DFT results

formula & space group & theory & result & experiment \\
\hline
ordered K$_{2.5}$Na$_{0.5}$SbO$_4$ & No. 3 & PBEsol & volume 15.9 Å³/atom & - \\
cementite (triiron carbide) & - & r2SCAN & density 8.04 g/cm³; cohesive energy 5.19 eV/atom & density = 7.66 g/cm³ (cementite) \\